First-principles data

| crystal | space group | method | colour CIELAB (L*) | colour CIELAB (a*) | colour CIELAB (b*) | colour CIELAB (C*) |
|---|---|---|---|---|---|---|
| Y2MgIr2 | Immm | DFT-r2SCAN | 74 | 2 | 2 | 3 |
| YZr3C2S2 | P3m1 | DFT-r2SCAN | 67 | 3 | -1 | 3 |
| MgTaIr2 | Pmmm | DFT-r2SCAN | 75 | 2 | 0.00 | 2 |
| ScNi6Si6 | P6/mmm | DFT-r2SCAN | 75 | 3 | 5 | 6 |
| Hf2NbGe | P4/mmm | DFT-r2SCAN | 76 | 2 | -1 | 2 |
| ScZrSb | I4/mmm | DFT-r2SCAN | 71 | 6 | 2 | 7 |
| YPd2Si | Pnma | DFT-r2SCAN | 78 | -1 | 7 | 7 |
| SrPtIn | P-62m | DFT-r2SCAN | 79 | -4 | 14 | 14 |